Q: What does r²SCAN+rVV10 give for K2PtCl6-type rubidium hexachlorozirconate?
A: The band-gap shift per unit pressure is -60.7 meV/GPa, the calculated slope of E$_{g}$ versus the natural logarithm of volume is 1.10 eV, the calculated hydrostatic deformation potential of the lowest direct gap (dE/d ln V) is 1.10 eV and the inverse volume compressibility is 18.1 GPa.

Q: What does PET-OMat-S (machine-learned potential) give for MgWRu2 (P4/mmm)?
A: The mean atomic volume is 15.2 Å^3/atom.

Q: What does r²SCAN+rVV10 give for a neutral Sb vacancy in GaAl4Sb5 (Imm2) (site 2b at 0 0.5 0.75, Sb-rich)?
A: The formation energy is 3.64 eV.

Q: What does r²SCAN+rVV10 shifted to the HSE06 gap give for K$_{3}$Pu$_{2}$SbTe$_{6}$ (C2/m)?
A: The n$_{∞}$ is 2.61, the electronic contribution to the dielectric constant is 6.81, the real part of the complex refractive index at 589 nm is 2.93, the Δn(λ → ∞) is 0.283, the double refraction for 589 nm light is 0.541 and the optical absorption edge at 1 μm⁻¹ (direct transitions only) is 2.15 eV.

Q: What does GAM give for spinel zinc aluminum selenide?
A: The K$_{0}$ is 57 GPa.
Experimentally, ZnAl2Se4 (defect chalcopyrite, I-4) has a bulk modulus of 43.7 GPa (second-order Birch-Murnaghan fit, high-pressure X-ray diffraction).

Task: estimate the r2SCAN result for SrGe$_{2}$F$_{6}$ (C2/c).
Answer: formation enthalpy -2.87 eV atom⁻¹

Task: estimate the r²SCAN+rVV10 result for Pd2IrTe6 (P-31m).
Answer: V$_{zz}$ at the Pd nucleus 2.22 ×10²¹ V/m², EFG asymmetry (Pd) 0.00, magnitude of the Pd quadrupole coupling constant 35.5 MHz, max. NQR freq. (Pd) 10.6 MHz, V$_{zz}$ at the Te nucleus 12.4 ×10²¹ V/m² and EFG asymmetry (Te) 0.94

Q: What does r²SCAN+rVV10 give for Mg$_{2}$Zn$_{3}$SeS$_{4}$ (Cm)?
A: The magnetization M is 0.00 μB/atom.

Task: estimate the r²SCAN+rVV10 result for Hf(SO$_{4}$)$_{2}$·4H$_{2}$O (Fddd).
Answer: energy above the ground-state hull 0.0 meV/atom, cohesive energy (E$_{coh}$) 4.46 eV atom⁻¹, mass per unit volume 3.63 g/cm^3 and formation energy with SOC -1.599 eV atom⁻¹

Task: estimate the r2SCAN result for SrPdZn6 (P4/mmm).
Answer: minimum Zn–Zn interatomic distance 2.52 angstrom, nearest-neighbour Pd–Zn distance 2.56 angstrom and nearest-neighbour Sr–Zn distance 3.33 angstrom

Task: estimate the GW (G0W0@r²SCAN) result for CdZnSi$_{2}$As$_{4}$ (I$\bar{4}$) (start: r²SCAN).
Answer: calculated E$_{g}$ 1.79 eV

Task: estimate the r2SCAN result for Sc3Fe2Co7 (R-3m).
Answer: Fermi-level density of states 0.61 per eV per atom

Task: estimate the r2SCAN result for Ca2Ni2In (Cmmm).
Answer: ε$_{1}$ at 633 nm -6.3 and Im(ε) at 633 nm 15

Q: What does HSE06 with r²SCAN's spin-orbit shift give for a vertical PtO$_{2}$/CdPSe$_{3}$ heterostructure of monolayers?
A: The calculated band gap of CdPSe$_{3}$ is 2.37 eV and the calculated band gap of PtO$_{2}$ is 3.43 eV.

Q: What does HSE06 give for the (10-11) surface of 2H-AuAlO2 (P63/mmc) (ending in O (out of AuO) over Al, from the bulk band edges)?
A: The surface ionization potential (IP) is 7.21 eV.

Task: estimate the r²SCAN with HSE06 band edges result for V$_\text{Ba}$ in Ba$_{2}$Sn$_{3}$O$_{8}$ (C2/m).
Answer: number of unpaired electrons (q = +3) 1, number of unpaired electrons (q = +2) 0.00, number of unpaired electrons (q = +1) 1, number of unpaired electrons (q = 0) 0.00, number of unpaired electrons (q = -1) 1 and number of unpaired electrons (q = -2) 0.00

Q: What does r²SCAN+rVV10 shifted to the HSE06 gap give for C21H21ClSn (R3)?
A: The n$_{∞}$ is 1.79, the electronic contribution to the dielectric constant is 3.20, the real part of the complex refractive index at 589 nm is 1.84, the Δn(λ → ∞) is 0.004, the double refraction for 589 nm light is 0.008 and the V$_{d}$ is 20.

Q: What does r²SCAN+U give for BaMo$_{2}$(P$_{2}$O$_{7}$)$_{2}$ (C2/c)?
A: The Weiss constant θ is -2.4 K.

Task: estimate the r2SCAN result for tricalcium tungstate (R$\bar{3}$).
Answer: V$_{zz}$ at the Ca nucleus -1.91 ×10²¹ V/m², EFG asymmetry (Ca) 0.24, magnitude of the Ca quadrupole coupling constant 1.89 MHz and max. NQR freq. (Ca) 0.402 MHz

Task: estimate the r²SCAN+rVV10 result for WB$_{2}$(0001) grown on Ti$_{3}$O(0001).
Answer: interfacial work of separation 7.65 J/m2, shortest nearest-neighbour distance across the interface 2.32 angstrom and V$_{CPD}$ 1.76 eV

Q: What does MACE-MPA-0 (machine-learned potential) give for Cd$_{2}$Zn$_{3}$S$_{2}$Te$_{3}$ (R3m) (under 1 GPa)?
A: The lowest Γ-point phonon frequency excluding acoustic modes (imaginary reported as negative) is 22.20 cm⁻¹.

Task: estimate the r2SCAN result for Rh$_{2}$ZnGa$_{2}$ (P4/mbm).
Answer: unscreened free-electron (Drude) plasma energy 5.44 eV, lowest bare plasma energy over all polarisations 4.36 eV, lowest plasmon excitation energy 17.18 eV, opaque-surface solar absorptance α$_{sol}$ 44 %, visible light transmittance of a 10 nm film 33 % and spectral width of the indefinite-permittivity range 0.00 eV

Task: estimate the r2SCAN result for LiP$_{4}$N$_{7}$ (C2/c).
Answer: ΔE(VB1–VB2) 0.62 eV

Q: What does B3LYP give for BeCu$_{2}$ZrS$_{4}$ (I$\bar{4}$2m)?
A: The calculated lowest direct bandgap is 2.711 eV.